Simulation summary

TaNbCr4 (space group I-4m2) by PBEsol → volume of the unit cell 161.5 Å³, number of atoms in the cell 12
AlInN2 (space group P3m1, trigonal) by PBE → cell volume 212.3 Å³, number of formula units Z 4
VTl5F8 (space group R-3m, rhombohedral) by PBE+U → cell volume V (hexagonal axes) 975.7 Å³, number of atoms in the cell 42, volume per atom 23.23 Å³
TiWO4 (space group Cmmm, orthorhombic) by CHGNet 0.3.0 (machine-learned potential) (remark: doubtful: it relaxed to a cell whose proportions differ from the given one's by over 8%) → unit cell volume (Z = 2) 138.6 Å³
tetragonal WO3 (space group P4/nmm, tetragonal) by PBE → unit-cell volume (8 atoms) 114.7 Å³
FeMn2As (space group F-43m, cubic) by PBEsol → unit cell volume 179.1 Å³, number of formula units Z 4
Pt4S3Se5 (space group P3m1) by PBE+D3(BJ) → volume of the conventional unit cell 224.7 Å³, number of atoms in the cell 12, volume per atom 18.72 Å³
W2MoSe3STe2 (space group Cm) by PET-OMAD-S+D3(BJ) (machine-learned potential) → conventional cell volume (Z = 2) 354.4 Å³